| Compound | Symmetry | Case | Theory | Remark | Result |
|---|---|---|---|---|---|
| β-zirconium nitride bromide | - | vanadium on the Zr site | r2SCAN+rVV10 with HSE06 band edges | - | ZPL position for hole capture by a center of charge 0 1.57 eV; lattice reorganization energy λ (h⁺ capture, initial q = 0) 0.60 eV; mean phonon energy ħω for hole capture at q = 0 58 meV; lower bound on the HR factor for hole capture at charge 0 10.5; classical nonradiative hole-trapping barrier (defect charge 0 before capture) 0.38 eV; emission peak energy for radiative hole capture in charge state 0 0.96 eV |
| trigonal lithium metaniobate | - | Cu_Nb center | DFT-HSE06 | further charges may be stable | zero-phonon line energy E_ZPL for capture of an electron by the defect with charge -2 2.99 eV; lattice reorganization energy λ (e⁻ capture, initial q = -2) 0.95 eV; average phonon energy ⟨ħω⟩ for electron trapping at a defect of charge -2 81 meV; lower-bound estimate of the Huang–Rhys parameter S for electron trapping in charge state -2 11.7; configuration-coordinate crossing-point barrier for electron capture by the -2 charge state 1.09 eV; photoluminescence peak energy for radiative recombination of a conduction-band electron with the defect in charge state -2 2.04 eV |
| Na2LuMoO4(PO4) | #73 | Na_Lu center | r2SCAN with HSE06 band edges | further charges may be stable | zero-phonon line energy E_ZPL for capture of an electron by the defect with charge -1 3.38 eV; lattice reorganization energy λ (e⁻ capture, initial q = -1) 1.23 eV; average phonon energy ⟨ħω⟩ for electron trapping at a defect of charge -1 79 meV; lower-bound estimate of the Huang–Rhys parameter S for electron trapping in charge state -1 15.5; configuration-coordinate crossing-point barrier for electron capture by the -1 charge state 0.95 eV; photoluminescence peak energy for radiative recombination of a conduction-band electron with the defect in charge state -1 2.16 eV |
| MgGa2SiN4 | #121 | Al_Si center | r2SCAN with HSE06 band edges | - | zero-phonon line energy E_ZPL for capture of an electron by the defect with charge 0 3.32 eV; lattice reorganization energy λ (e⁻ capture, initial q = 0) 0.60 eV; average phonon energy ⟨ħω⟩ for electron trapping at a defect of charge 0 67 meV; lower-bound estimate of the Huang–Rhys parameter S for electron trapping in charge state 0 8.8; configuration-coordinate crossing-point barrier for electron capture by the 0 charge state 3.10 eV; photoluminescence peak energy for radiative recombination of a conduction-band electron with the defect in charge state 0 2.72 eV |